DFT results

LiCd in R-3m by MACE-MPA-0 (machine-learned potential) -> unit-cell volume (hexagonal axes, Z = 3) 118.2 Å³
Sr₄SiN₄ in P-1, No. 2 by DFT-r2SCAN -> unit cell volume 311.6 Å³, number of formula units Z 2, volume per atom 17.31 Å³